At the DFT (r2SCAN) level, Ag$_3$Au$_7$Al$_2$ in P$\bar{1}$ shows a volume per atom of 18 Å³ per atom.
At the DFT (r2SCAN) level, GdMn$_2$Ge$_2$ in I4/mmm shows a net magnetization of 0.0 μB per atom. Measurements on it find a saturation moment per atom of 0.72 μB (ThCr2Si2 type, 4.2 K, at 120 kOe).
At the r2SCAN+rVV10 level, Y$_4$Te$_2$SeS$_4$ in C2/m (T/K = 300) shows an a-axis lattice thermal conductivity of 3.1 W/(m K), a κ$_L$ along b of 2.7 W/(m K) and a lattice part of the thermal conductivity along c of 3.2 W/(m K).
At the hybrid DFT (HSE06) level, FeTeS in Pmn2$_1$ shows a computed direct gap E$_g$^dir of 1.86 eV, a computed E$_{gap}$ with SO coupling of 1.14 eV and a computed minimum direct band gap with spin-orbit coupling of 1.83 eV.
According to DFT (r2SCAN), MnSc$_2$S$_4$ in C2/m has an electric field gradient V$_{zz}$ at Mn of -2.17 ×10²¹ V/m², an asymmetry parameter η of the Mn EFG tensor of 0.30, a Mn NQCC (absolute value) of 17.3 MHz, a maximum manganese nuclear quadrupole resonance (NQR) frequency of 5.10 MHz, an electric field gradient V$_{zz}$ at Sc of -0.35 ×10²¹ V/m² and an asymmetry parameter η of the Sc EFG tensor of 0.13.
According to r2SCAN+rVV10 with HSE06 band edges, the RuAl(110)/AlF$_3$(11$\bar{2}$0) interface has an n-SBH of 1.67 eV.
According to r2SCAN+D3(BJ), TeCl in C2/m has a volume per atom of 30 Å³ per atom.
At the optB86b-vdW level, C$_{18}$H$_{10}$Cl$_2$As$_2$O$_4$ in P2$_1$/c (remark: doubtful: it includes the strain energy of another functional's geometry) shows a formation energy from the elements of -0.1 eV per atom.